crystal; symmetry; functional; remark; result
AgAsO2; C2; r²SCAN; signs depend on the cell's orientation; "piezoelectric charge constant (d14) -8.9 pC/N; piezoelectric charge constant (d16) -7.5 pC/N; piezoelectric charge constant (d21) 5.1 pC/N; piezoelectric charge constant (d22) -12.4 pC/N; piezoelectric charge constant (d23) 0.7 pC/N; piezoelectric charge constant (d25) -5.0 pC/N"
triclinic scandium chromium vanadium oxide (ScCrV2O6); P1, #1; r²SCAN+U and HSE06; signs depend on the cell's orientation; "piezoelectric charge constant (d21) 0.4 pC/N; piezoelectric charge constant (d22) -0.1 pC/N; piezoelectric charge constant (d23) 0.1 pC/N; piezoelectric charge constant (d24) 2.9 pC/N; piezoelectric charge constant (d25) 1.9 pC/N; piezoelectric charge constant (d26) 5.0 pC/N"
monoclinic silver magnesium indium sulfide (AgMg2InS4); Cm, #8; r²SCAN; signs depend on the cell's orientation; "piezoelectric charge constant (d11) 5.6 pC/N; piezoelectric charge constant (d12) -4.2 pC/N; piezoelectric charge constant (d13) 0.5 pC/N; piezoelectric charge constant (d15) 19.5 pC/N; piezoelectric charge constant (d24) -6.9 pC/N; piezoelectric charge constant (d26) -7.3 pC/N"
trigonal magnesium manganese antimonide (Mg5MnSb4); P3m1, #156; r²SCAN+rVV10 and PBEsol+U; signs depend on the cell's orientation; "piezoelectric charge constant (d15) 4.3 pC/N; piezoelectric charge constant (d22) -3.0 pC/N; piezoelectric charge constant (d31) 1.4 pC/N; piezoelectric charge constant (d33) -2.4 pC/N"